Crystal & Symmetry & Functional & Result \\
\hline
V5NiPd4 & P4/mmm & r2SCAN + SOC & magnetic anisotropy constant -0.074 MJ/m³; magnetic anisotropy energy -0.013 meV per magnetic atom \\
Ni8Sb & I4/mmm, No. 139 & r2SCAN + SOC & magnetic anisotropy constant -0.56 MJ/m³; magnetic anisotropy energy -0.045 meV per magnetic atom; spin magnetisation 0.42 T \\